Simulation summary

According to r²SCAN+rVV10, I4/mcm Co<sub>2</sub>B(211)/C2/m As<sub>2</sub>Te<sub>3</sub>(201) (remark: this method failed a lab check: work of separation) has a work of separation of 1.75 J/m².
At the r²SCAN+rVV10 level, P63/mmc SrIn2P2(0001) on Fm-3m PbTe(111) shows a work of separation of 0.78 J/m² and a shortest distance across of 2.80 Å.